Calculations on a Mg substitutional on Y in Ba<sub>2</sub>YAlSe<sub>5</sub> in P-1 with r2SCAN+rVV10 with HSE06 band edges yield a transition level above valence band (+1/0) of 0.43 eV, a transition level below conduction band (+1/0) of 2.10 eV, a transition level above valence band (0/-1) of 0.52 eV and a transition level below conduction band (0/-1) of 2.01 eV.
With DD-RSH-CAM, we obtain for a F vacancy in AgZnAlF<sub>6</sub> in P-31c a transition level above valence band (+1/-1) of 6.27 eV and a transition level below conduction band (+1/-1) of 2.42 eV.
Calculations on a defect pair of a C substitutional on Ga and a Mg substitutional on Ga in gallium(III) nitride with r2SCAN meta-GGA yield a transition level above valence band (+1/0) of 0.41 eV.
With PBE0, we obtain for a defect pair of a Sc substitutional on Hf and a Ti substitutional on Hf in monoclinic hafnia (remark: the host may rearrange around Sc_Hf–Ti_Hf(+1)) a transition level above valence band (+2/+1) of 0.56 eV and a transition level above valence band (+1/0) of 0.72 eV.
Calculations on an O vacancy in rhombohedral samarium oxyfluoride with DD-RSH-CAM (remark: further charges may be stable; 4f levels left out) yield a transition level above valence band (-1/-2) of 6.92 eV and a transition level below conduction band (-1/-2) of 1.07 eV.
With HSE06 hybrid DFT, we obtain for Er on Cd's site in CdAl4Sb4S in R3m (remark: 4f levels left out) a transition level above valence band (+1/0) of 1.32 eV and a transition level below conduction band (+1/0) of 0.02 eV.
Calculations on O on Cl's site in AlICl6 in P21 (site 2a at 0.19 0.81 0.95) with r2SCAN+rVV10 with HSE06 band edges yield a transition level above valence band (0/-1) of 2.14 eV and a transition level below conduction band (0/-1) of 1.28 eV.
Calculations on a La substitutional on Ba in Ba<sub>2</sub>CaBi<sub>2</sub> in Cmc2<sub>1</sub> (site 4a: 0 0.04 0) with HSE06 hybrid DFT yield a transition level above valence band (+1/0) of 1.34 eV and a transition level below conduction band (+1/0) of 0.02 eV.
Calculations on a S substitutional on O in β-zinc diphosphate in C2/m (on the 8j site with fractional coordinates 0.22, 0.15, 0.22) with HSE06 hybrid DFT yield a transition level above valence band (+2/0) of 1.49 eV, a transition level below conduction band (+2/0) of 4.44 eV, a transition level above valence band (0/-2) of 5.04 eV and a transition level below conduction band (0/-2) of 0.89 eV.
With HSE06 hybrid DFT, we obtain for a La substitutional on Zr in amorphous Al<sub>18.18</sub>O<sub>63.64</sub>Zr<sub>18.18</sub> (site average) (remark: this method failed its lab check; a learned potential made the glass; the carrier often lies away from the defect) a transition level above valence band (0/-1) of 1.15 eV and a transition level below conduction band (0/-1) of 4.12 eV.
With r2SCAN with HSE06 band edges, we obtain for a Nb vacancy in zeta-niobium(V) oxide (remark: further charges may be stable) a transition level above valence band (-1/-5) of 2.25 eV and a transition level below conduction band (-1/-5) of 1.82 eV.
With r2SCAN+rVV10 with HSE06 band edges, we obtain for a Cd vacancy in AgCuCdSiTe<sub>4</sub> in I-4 (remark: further charges may be stable) a transition level above valence band (0/-1) of 0.04 eV, a transition level below conduction band (0/-1) of 1.13 eV, a transition level above valence band (-1/-2) of 0.15 eV and a transition level below conduction band (-1/-2) of 1.01 eV.
With r2SCAN with HSE06 band edges, we obtain for interstitial Hf in Y<sub>4</sub>Hf<sub>3</sub>O<sub>12</sub> in P-1 (remark: further charges may be stable) a transition level above valence band (0/-1) of 5.22 eV and a transition level below conduction band (0/-1) of 0.90 eV.
Calculations on Co on Zr's site in Ca2ZrO4 in Pbam with r2SCAN with HSE06 band edges (remark: further charges may be stable) yield a transition level above valence band (-2/-3) of 5.40 eV.
With r2SCAN with HSE06 band edges, we obtain for Sm on Cd's site in MgCdSi2As4 in I-4 (remark: 4f levels left out) a transition level above valence band (+1/0) of 1.65 eV, a transition level below conduction band (+1/0) of 0.24 eV, a transition level above valence band (0/-1) of 1.83 eV and a transition level below conduction band (0/-1) of 0.05 eV.
With r2SCAN meta-GGA, we obtain for a Mg substitutional on Ge in α-quartz germania a transition level above valence band (-1/-2) of 2.12 eV.
Calculations on a Pb substitutional on Bi in bismuth orthoborate in P2<sub>1</sub>/c with HSE06 hybrid DFT yield a transition level above valence band (+1/-1) of 0.80 eV and a transition level below conduction band (+1/-1) of 3.63 eV.
With r2SCAN meta-GGA, we obtain for a defect pair of a Sn substitutional on In and an In vacancy in IGZO in P2/m (ordered alloy phase) (remark: the host may rearrange around Sn_In–v_In(+1)) a transition level above valence band (+1/-1) of -0.10 eV.
Calculations on an O vacancy in HfAs<sub>8</sub>O<sub>18</sub> in C2/c (at (0.05, 0.46, 0.15), Wyckoff 8f) with HSE06 hybrid DFT (remark: From another starting structure this defect rearranged the whole cell, so a lower form exists, its energies are upper limits, and its levels may be wrong) yield a transition level above valence band (+2/0) of 1.30 eV and a transition level below conduction band (+2/0) of 3.85 eV.
Calculations on H in an interstitial position in Si<sub>2</sub>(CN<sub>2</sub>)N<sub>2</sub> in Aea2 with HSE06 hybrid DFT yield a transition level above valence band (+1/-1) of 2.80 eV and a transition level below conduction band (+1/-1) of 3.00 eV.
Calculations on interstitial As in scheelite-type lanthanum arsenate with r2SCAN with HSE06 band edges yield a transition level above valence band (+5/+4) of 1.03 eV, a transition level below conduction band (+5/+4) of 5.24 eV, a transition level above valence band (+4/+3) of 1.23 eV, a transition level below conduction band (+4/+3) of 5.05 eV, a transition level above valence band (+3/+1) of 2.81 eV and a transition level below conduction band (+3/+1) of 3.47 eV.
With r2SCAN with HSE06 band edges, we obtain for interstitial Bi in LuBiO<sub>3</sub> in Pnma (remark: further charges may be stable) a transition level above valence band (+5/+3) of 0.43 eV, a transition level below conduction band (+5/+3) of 3.53 eV, a transition level above valence band (+3/+1) of 1.81 eV and a transition level below conduction band (+3/+1) of 2.15 eV.
With DD-RSH-CAM, we obtain for interstitial O in breyite (CaSiO3) in P-1 a transition level above valence band (+2/+1) of 1.90 eV, a transition level below conduction band (+2/+1) of 6.97 eV, a transition level above valence band (+1/0) of 2.72 eV, a transition level below conduction band (+1/0) of 6.15 eV, a transition level above valence band (0/-1) of 4.54 eV and a transition level below conduction band (0/-1) of 4.33 eV.
With r2SCAN+rVV10 with HSE06 band edges, we obtain for Mg vacancy in BaCaMgSbP in Cmc21 (remark: further charges may be stable) a transition level above valence band (+3/+2) of 0.08 eV, a transition level below conduction band (+3/+2) of 1.22 eV, a transition level above valence band (+2/-2) of 0.16 eV and a transition level below conduction band (+2/-2) of 1.14 eV.